DFT results

crystal, symmetry, theory, result, lab value
VCr3Mn4, Pmmm, r2SCAN + SOC, magnetocrystalline energy 0.0006 meV per magnetic atom; spin-only magnetisation 0.28 T, -
C₃₀H₂₆MnN₄O₄S₂, P-1, r2SCAN + SOC, magnetocrystalline energy 0.019 meV per magnetic atom; spin-only magnetisation 0.09 T, -
NaAg3F6, Amm2, r2SCAN + SOC, magnetocrystalline energy 0.31 meV per magnetic atom, -
CoHf₅Sn₃, P6₃/mcm, r2SCAN + SOC, magnetocrystalline energy -0.57 meV per magnetic atom, -
Pd₆VY, P4/mmm, r2SCAN + SOC, magnetocrystalline energy -0.13 meV per magnetic atom, -
Fe₃P, I-4, r2SCAN + SOC, magnetocrystalline energy 0.013 meV per magnetic atom; magnetocrystalline anisotropy field μ₀H_A 0.19 T; magnetic hardness parameter √(K/(μ₀M_s²)) 0.23; theoretical maximum energy product 239 kJ/m³; spin-only magnetisation 1.79 T, "saturation magnetisation 1.19 T (tetragonal, 293 K)"
beta-MnO₅Te₂, -, r2SCAN + SOC, magnetocrystalline energy 0.13 meV per magnetic atom, -